{"formula": "calcite-type chromium borate", "xc": "G0W0 from HSE06", "minimum spin-conserving direct band gap (HSE06+G0W0) [eV]": 5.08, "splitting between majority- and minority-spin conduction band edges in HSE06-based G0W0 [eV]": 0.69, "HSE06+G0W0 band gap [eV]": 5.03, "energy separation between spin-up and spin-down valence band maxima from one-shot GW on HSE06 [eV]": 1.32}